First-principles data

HTB-FeF3 by r²SCAN+U -> Cv (T = 50 K) 14.4 J/(mol K), Cv (T = 100 K) 38.8 J/(mol K), Cv (T = 200 K) 69.2 J/(mol K), Cv (T = 298 K) 82.8 J/(mol K), Cv (T = 600 K) 94.8 J/(mol K), Cv (T = 1000 K) 98.0 J/(mol K); vs expt.: FeF3 (D0_12, R-3c): heat capacity 91 J/(mol K) (298 K)
C2HK5N4 in P4/ncc by r²SCAN+rVV10 -> phonon entropy at 50 K 32 J/(mol K), phonon entropy at 100 K 108 J/(mol K), phonon entropy at 200 K 229 J/(mol K), phonon entropy at 298 K 314 J/(mol K), phonon entropy at 600 K 486 J/(mol K), phonon entropy at 1000 K 626 J/(mol K)
NiTeO4 in P21/c by r²SCAN+U -> phonon entropy at 50 K 3.6 J/(mol K), phonon entropy at 100 K 19.8 J/(mol K), phonon entropy at 200 K 62.4 J/(mol K), phonon entropy at 298 K 100.8 J/(mol K), phonon entropy at 600 K 188.4 J/(mol K), phonon entropy at 1000 K 260.4 J/(mol K)
Lu4O in Pm-3m by PET-OMAD-S (machine-learned potential) -> frequency of the lowest Γ-point optical mode (negative values denote imaginary frequencies) 95.91 cm⁻¹, average linear CTE at 300 K 11.94 ppm/°C, overall Grueneisen parameter (T = 300 K) 1.382, CP(T = 300 K) 120.95 J/(mol K), entropy at 298.15 K 211.65 J/(mol K)
SrPdPtBi2 in P21/m by r²SCAN+rVV10 -> energy above the convex hull 22 meV/atom, E_coh per atom 4.14 eV/atom, N(EF) 0.43 per eV per atom, unrenormalized Sommerfeld coefficient γ0 5.05 mJ/(mol K²), density 10.66 g/cm3, formation energy E_f calculated with spin–orbit coupling (SOC) -0.559 eV/atom
Sr4BiPO in I4mm by r²SCAN+rVV10 -> phonon entropy at 50 K 45.5 J/(mol K), phonon entropy at 100 K 114.1 J/(mol K), phonon entropy at 200 K 211.4 J/(mol K), phonon entropy at 298 K 275.8 J/(mol K), phonon entropy at 600 K 394.1 J/(mol K), phonon entropy at 1000 K 482.3 J/(mol K)
NiSn co-doped with Zn (1 of 10 Ni sites) and Pb (4 of 10 Sn sites) by r2SCAN (remark: it fails the test of stability) -> volume change on formation from the elements -9.61 %, formation enthalpy -0.114 eV/atom, signed distance to the convex hull of competing phases (negative if stable) 0.098 eV/atom
LaRh2AsP in P4/nmm by r2SCAN -> energy above the convex hull 116 meV/atom, E_coh per atom 5.34 eV/atom, N(EF) 0.55 per eV per atom, unrenormalized Sommerfeld coefficient γ0 6.50 mJ/(mol K²), density 8.43 g/cm3